Calculated properties

Crystal	Symmetry	System	Method	Remark	Result
non-crystalline Ge20Si31Te49	-	-	r²SCAN+rVV10	a learned potential made the glass	density 4.56 g/cm³
silver magnesium tin telluride (Ag2MgSnTe4)	I-4	hole transport	HSE06 with spin–orbit coupling	-	Seebeck coefficient at 600 K (doping 1e+18 per cm³) 560 μV/K; Seebeck coefficient at 600 K (doping 1e+19 per cm³) 364 μV/K; Seebeck coefficient at 600 K (doping 1e+20 per cm³) 185 μV/K; Seebeck coefficient at 600 K (doping 1e+21 per cm³) 68 μV/K
InGeSb	Cm	on the lattice of InGeBi	PBEsol	-	density of states within about 0.2 eV of the Fermi level 0.572 states/eV per atom; mean Fermi velocity 8.850 10⁵ m/s
non-crystalline (TiO2)0.913(Ga2O3)0.087	-	-	r2SCAN	a learned potential made the glass	static dielectric constant 28.347
InCrSbO6	P4_2nm	at 600 K	r²SCAN+U	-	lattice thermal conductivity within one 100 nm grain (a) 5.0 W/(m K); lattice thermal conductivity within one 100 nm grain (b) 5.0 W/(m K); lattice thermal conductivity within one 100 nm grain (c) 4.3 W/(m K)
barium hafnium oxide (Ba4Hf3O10)	I4/mmm	-	PBE0	-	static dielectric constant 32.1
Cs2Rb4OTe2	C2/m	-	r2SCAN	-	formation energy -1.20 eV per atom
intermetallic ZrBe5(10-11) surface	P6/mmm	outermost layer half a layer of Be, subsurface Be and ZrBe2	r2SCAN	-	work function 4.63 eV
lithium manganese neptunium oxide (LiMnNp2O8)	Cmmm	-	r2SCAN	-	energy above hull 82 meV/atom; cohesive energy 5.72 eV/atom; density 7.63 g/cm³; formation energy with spin-orbit coupling -2.738 eV/atom
Ba6PS4	Cmcm	-	r²SCAN+rVV10	-	magnetisation 0.028 T; spin polarisation at Fermi level 37 %
C10H12CdN4O4(101) surface	P-1	outermost layer OH (out of C2O2N2H4), subsurface C (out of CH), C and H, from the bulk band edges	HSE06	-	surface electron affinity 1.95 eV
Mg2Rh5Si2As	P4/mbm	-	r2SCAN	-	electrons per atom (filled shells, Rh 4d) 8.5; band centre from the Fermi level (filled shells, Rh 4d) -3.03 eV; electrons per atom (filled shells, Si 3p) 2.8; band centre from the Fermi level (filled shells, Si 3p) -4.91 eV; electrons per atom (filled shells, As 4s) 1.6; band centre from the Fermi level (filled shells, As 4s) -12.11 eV
Sc3RuPt2	P4/mmm	-	PBEsol	-	volume 16.7 Å³ per atom
magnesium vanadium fluoride (MgVF4)	Cmmm	at 600 K	r²SCAN+U	-	lattice thermal conductivity within one 100 nm grain (a) 5.6 W/(m K); lattice thermal conductivity within one 100 nm grain (b) 5.4 W/(m K); lattice thermal conductivity within one 100 nm grain (c) 8.4 W/(m K)
CuGaTeSe	Cc	-	r2SCAN	-	mean static permittivity 12.8; mean polar phonon 28 meV; mean phonon 18 meV
intermetallic BaAu2Sn2	P4/nmm	-	r2SCAN	-	resistivity times mean free path along worst axis 32.3 ×10⁻¹⁶ Ω m²